DFT results

| Formula | Symmetry | Theory | Remark | Result |
|---|---|---|---|---|
| BaCaSn2Te2O12 | P312 | r²SCAN | - | magnetic moment 0.00 μB/formula unit |
| V$_{4}$In$_{2}$O$_{9}$ | C2/m | r²SCAN | another spin order may be lower | magnetic moment 4.00 μB per formula unit |